Computed values

Task: estimate the hybrid DFT (HSE06) result for monoclinic Au3 Nb1 S2 Se1 Te1 (Cm).
Answer: volume 27.8 Å³ per atom